First-principles data

Crystal & Theory & Remark & Calculated Tauc bandgap E$_g$ [eV] \\
\hline
amorphous Ge16Se75Te9 & r2SCAN with HSE06's shift & a learned potential made the glass; this method failed a lab check: Tauc gap, between like materials & 1.413 \\
a-Ge$_{39}$Si$_{10}$Te$_{31}$Se$_{20}$ (at.%) & r2SCAN with HSE06's shift & a learned potential made the glass; this method failed a lab check: Tauc gap, between like materials & 0.783 \\